- PbAg2SiSTe3 [Cm]: r²SCAN (remark: without LO-TO splitting) highest zone-center phonon 480 cm-1
- Bi2ZnO4 [C2/m], holes: r2SCAN + spin-orbit coupling highest power factor over relaxation time (300 K) 5.7 ×10¹⁰ W/(m K² s), highest power factor over relaxation time (600 K) 18 ×10¹⁰ W/(m K² s), highest power factor over relaxation time (900 K) 27 ×10¹⁰ W/(m K² s)
- LiNb2O5 [P1]: r²SCAN volume 11.6 Å³/atom
- MnFeIr2 [P4/mmm]: r²SCAN elastic constant (C11) 360 GPa, elastic constant (C12) 138 GPa, elastic constant (C13) 191 GPa, elastic constant (C33) 337 GPa, elastic constant (C44) 177 GPa, elastic constant (C66) 169 GPa
- Fr2KPbF6 [Fm-3m]: r²SCAN sizes of spin moments (with spin-orbit coupling, Pb) 0.17 μB
- SrCa3N2F2 [R-3m]: r²SCAN electron effective mass 0.44 m_e
- (100) Sc3SbTe3 surface [I4_132]: r²SCAN adsorption energy of whole NH3 in r2SCAN -1.19 eV
- amorphous Cu–Y (74 at.% Cu and 26 at.% Y): r²SCAN (remark: a learned potential made the glass; not converged) thermopower at 300 K 0.6 μV/K
- LiCuO2 [Fd-3m], start: HSE06: spin-polarised G₀W₀@HSE06 (with r2SCAN+U's spin-orbit coupling added) band gap by G0W0 from HSE06 with spin-orbit coupling 2.66 eV, splitting of the conduction edge between the spins by G0W0 from HSE06 with spin-orbit coupling 4.14 eV, margin from the conduction edge up to the lowest empty d level by G0W0 from HSE06 with spin-orbit coupling 0.00 eV
- NO2 [P-1], (010) surface: r2SCAN+rVV10 surface energy 0.18 J/m2
- Ta4Nb2C3 [P31m], neutral tantalum antisite on the niobium site (TaNb), 27-atom simulation cell: HSE density of states within about 0.4 eV of the Fermi level 0.197 states/eV per atom
- Sr3La4O9 [Cc]: r²SCAN bulk modulus 99 GPa